Task: estimate the r2SCAN result for Ti2BaTeO8 in C2/m, #12.
Answer: electron density of states mass 11 m_e, effective density of conduction states at 300 K 8.8e+20 per cm³, distance to the next conduction band 1.00 eV, hole mass 2.5 m_e, hole density of states mass 4.5 m_e and effective density of valence states at 300 K 2.4e+20 per cm³

Q: What does r²SCAN+U give for perovskite TiSmO3?
A: The electron density of states mass is 1.9 m_e, the effective density of conduction states at 300 K is 6.5e+19 per cm³, the distance to the next conduction band of its spin is 0.22 eV, the distance to the conduction bottom of the other spin is 0.51 eV, the hole mass is 8.8 m_e and the hole density of states mass is 11 m_e.

Task: estimate the r2SCAN result for SnScF5 in Immm, #71.
Answer: electron density of states mass 1.7 m_e, effective density of conduction states at 300 K 5.8e+19 per cm³, distance to the next conduction band 0.82 eV, hole mass 1.2 m_e, hole density of states mass 2.6 m_e and effective density of valence states at 300 K 1e+20 per cm³

Task: estimate the r²SCAN+rVV10 result for LiScP2S6 in P-31c.
Answer: electron density of states mass 4.8 m_e, effective density of conduction states at 300 K 2.6e+20 per cm³, distance to the next conduction band 0.00 eV, hole mass 2.1 m_e, hole density of states mass 3.8 m_e and effective density of valence states at 300 K 1.8e+20 per cm³